{"compound": "RbDy2Cl7", "space_group": "Pnma", "method": "r2SCAN+rVV10", "m_h* along b [mₑ]": 1.3, "m_h* along c [mₑ]": 20, "hole effective mass along the a axis [mₑ]": 45}
{"compound": "Rb2FeTe2", "space_group": "Ibam", "method": "r2SCAN+rVV10", "m_h* along c [mₑ]": 31}
{"compound": "AcBiSnO6", "space_group": "No. 163", "method": "DFT-r2SCAN", "in-plane (ab) hole effective mass [mₑ]": 2.5, "m_h* along c [mₑ]": 3.1}
{"compound": "(NH4)2CrF5·6H2O", "space_group": "No. 165", "method": "r2SCAN+U+rVV10", "m_h* along c [mₑ]": 5.4}
{"compound": "Rb3K4NaCl8", "space_group": "R-3m", "method": "r2SCAN+rVV10", "in-plane (ab) hole effective mass [mₑ]": 3.7, "m_h* along c [mₑ]": 3.8}
{"compound": "Tm4Si2O7S3", "space_group": "I41/amd", "method": "DFT-r2SCAN", "in-plane (ab) hole effective mass [mₑ]": 1.5, "m_h* along c [mₑ]": 1.4}
{"compound": "jarosite-type KFe3(SeO4)2(OH)6", "method": "r2SCAN+U", "in-plane (ab) hole effective mass [mₑ]": 0.98, "m_h* along c [mₑ]": 38}
{"compound": "RaSrGa4O8", "space_group": "No. 44", "method": "DFT-r2SCAN", "hole effective mass along the a axis [mₑ]": 2.5, "m_h* along c [mₑ]": 6.3, "m_h* along b [mₑ]": 8.3}
{"compound": "CsP2AtO8", "space_group": "No. 12", "method": "DFT-r2SCAN", "hole mass m_h at 17 degrees from [10−1] [mₑ]": 2.7, "hole mass m_h at 13 degrees from [101] [mₑ]": 4.5, "m_h* along b [mₑ]": 4.6}
{"compound": "Ca2AgNi2V3O12", "space_group": "No. 142", "method": "r2SCAN+U", "in-plane (ab) hole effective mass [mₑ]": 19, "m_h* along c [mₑ]": 28}
{"compound": "CaZnHf2N4", "space_group": "No. 63", "method": "DFT-r2SCAN", "hole effective mass along the a axis [mₑ]": 0.69, "m_h* along c [mₑ]": 0.75, "m_h* along b [mₑ]": 1.9}
{"compound": "BaEu(CN2)Br2", "space_group": "No. 8", "method": "DFT-r2SCAN", "hole effective mass along the a axis [mₑ]": 22}
{"compound": "C11H13CuNO6", "space_group": "No. 4", "method": "r2SCAN+rVV10", "hole mass m_h at 27 degrees from [101] [mₑ]": 12, "hole mass m_h at 10 degrees from [10−1] [mₑ]": 23, "m_h* along b [mₑ]": 26}
{"compound": "SrY2Te4", "space_group": "No. 62", "method": "r2SCAN+rVV10", "hole effective mass along the a axis [mₑ]": 0.27, "m_h* along c [mₑ]": 0.88, "m_h* along b [mₑ]": 1.6}
{"compound": "Sr3VBr8", "space_group": "No. 21", "method": "r2SCAN+U+rVV10", "m_h* along b [mₑ]": 11, "hole effective mass along the a axis [mₑ]": 16, "m_h* along c [mₑ]": 36}
{"compound": "AlAsO4 (aluminium arsenate)", "space_group": "No. 4", "method": "DFT-r2SCAN", "m_h* along b [mₑ]": 1.6, "hole effective mass along the a axis [mₑ]": 5.8}
{"compound": "TlCrSnBr6", "space_group": "No. 149", "method": "r2SCAN+U+rVV10", "in-plane (ab) hole effective mass [mₑ]": 4.5, "m_h* along c [mₑ]": 6.0}
{"compound": "Ca2ThNpN4", "space_group": "No. 10", "method": "DFT-r2SCAN", "m_h* along c [mₑ]": 0.48, "m_h* along b [mₑ]": 0.63}
{"compound": "CaNi2O4", "space_group": "No. 13", "method": "r2SCAN+U", "hole effective mass along the a axis [mₑ]": 2.5, "hole effective mass perpendicular to the ab plane [mₑ]": 9.7, "m_h* along b [mₑ]": 14}
{"compound": "Cs3BSe3O12", "space_group": "No. 14", "method": "DFT-r2SCAN", "effective hole mass along a direction tilted 2° from the c axis [mₑ]": 41}
{"compound": "YBi7Ti6O24", "space_group": "No. 1", "method": "DFT-r2SCAN", "hole effective mass at 4° from the b axis [mₑ]": 2.8, "hole mass 4° off the a-axis [mₑ]": 18}
{"compound": "Eu(SO4)(OH)", "space_group": "No. 14", "method": "DFT-r2SCAN", "m_h* along b [mₑ]": 8.4, "hole mass 18° off the bc-plane normal [mₑ]": 10, "effective hole mass along a direction tilted 18° from the c axis [mₑ]": 20}
{"compound": "CuFeTeO6", "space_group": "No. 102", "method": "r2SCAN+U", "in-plane (ab) hole effective mass [mₑ]": 1.9, "m_h* along c [mₑ]": 3.2}
{"compound": "HfSnO4", "space_group": "No. 88", "method": "DFT-r2SCAN", "in-plane (ab) hole effective mass [mₑ]": 4.8, "m_h* along c [mₑ]": 2.3}
{"compound": "alpha-eucryptite (LiAlSiO4)", "space_group": "No. 146", "method": "DFT-r2SCAN", "in-plane (ab) hole effective mass [mₑ]": 6.0, "m_h* along c [mₑ]": 5.5}
{"compound": "C2H3ClOS", "space_group": "Pnma", "method": "r2SCAN+rVV10", "m_h* along b [mₑ]": 1.8, "hole effective mass along the a axis [mₑ]": 2.4}
{"compound": "K2P3", "space_group": "No. 70", "method": "r2SCAN+rVV10", "m_h* along b [mₑ]": 1.9, "m_h* along c [mₑ]": 3.4, "hole effective mass along the a axis [mₑ]": 4.3}
{"compound": "CeMgPN", "space_group": "No. 166", "method": "DFT-r2SCAN", "in-plane (ab) hole effective mass [mₑ]": 2.1, "m_h* along c [mₑ]": 1.9}
{"compound": "K2CdSb(SH)S3", "space_group": "No. 2", "method": "r2SCAN+rVV10", "hole mass m_h at 3 degrees from [011] [mₑ]": 1.3, "hole mass 3° off the bc-plane normal [mₑ]": 3.3, "hole mass m_h at 10 degrees from [01−1] [mₑ]": 21}
{"compound": "Eu4B4O11F2", "space_group": "No. 15", "method": "DFT-r2SCAN", "m_h* along c [mₑ]": 4.1, "m_h* along b [mₑ]": 11, "hole effective mass along the a axis [mₑ]": 18}
{"compound": "Sr3GeSe4", "space_group": "Pmm2", "method": "r2SCAN+rVV10", "hole effective mass along the a axis [mₑ]": 0.29, "m_h* along c [mₑ]": 0.90, "m_h* along b [mₑ]": 26}
{"compound": "CaCu2F12", "space_group": "P-4m2", "method": "r2SCAN+rVV10", "in-plane (ab) hole effective mass [mₑ]": 4.5, "m_h* along c [mₑ]": 4.1}